W at infinite dilution in tetragonal ZrTa<sub>2</sub>N [P4/nmm] was studied in DFT (r2SCAN), where its dilute heat of solution of W equals -0.14 eV, its W solution enthalpy at saturation equals 0.12 eV and its misfit volume of W equals -2.0 Å3.